First-principles data

Co3NPt (Pm-3m, #221), under biaxial strain of +2% in the (001) plane
functional: PBEsol+DMFT
electronic heat capacity coefficient γ: 93.55 mJ/(mol K²)